Calculated properties

At the DFT-r2SCAN level, NaHSO4·H2O in Cc shows a unit cell volume of 434.4 Å³ and a number of formula units Z of 4.
According to DFT-PBE, H₂Si₃O₅ in I4̄, #82 has a unit cell volume of 1012 Å³ and a number of atoms in the cell of 40.